First-principles data

Q: What does r²SCAN give for KLaHf<sub>2</sub>O<sub>6</sub> (space group Fm-3m)?
A: The volume of the conventional unit cell is 555.2 Å³ and the number of atoms in the cell is 40.

Q: What does mBEEF give for PtNi<sub>3</sub>Si<sub>2</sub> (space group P4mm)?
A: The unit cell volume (6 atoms) is 70.53 Å³.